DFT results

r2SCAN+rVV10 predicts that tetragonal UNI (space group P4/nmm, no. 129) has a U 6d orbital occupancy per atom of 1.8, an EF-referenced center of mass of the occupied U 6d partial DOS of -4.48 eV, a U 5f orbital occupancy per atom of 2.8, an EF-referenced center of mass of the occupied U 5f partial DOS of -1.43 eV, a N 2p orbital occupancy per atom of 3.7 and an EF-referenced center of mass of the occupied N 2p partial DOS of -4.11 eV.